Simulation summary

Pb₂MnF₆ [Fmm2]
functional: r2SCAN+U
volume of the conventional unit cell (36 atoms): 546.5 Å³

TiZrNiSi3 [Pm]
functional: DFT (PBEsol)
unit cell volume (6 atoms): 88.93 Å³

Ge₂Sb₂Te₅ (GST-225) [Cm]
functional: PET-OMat-S (machine-learned potential)
volume of the unit cell: 581.8 Å³
number of formula units Z: 2

Mg₂Ag₃PdZn₂ [Fmmm]
functional: PET-OMat-S (machine-learned potential)
cell volume V (32 atoms): 534.0 Å³